Calculated properties

Ba3HfSn2O9 [Cmmm] by MACE-MPA-0 (machine-learned potential) → unit-cell volume (30 atoms) 441.4 Å³, volume per atom 14.71 Å³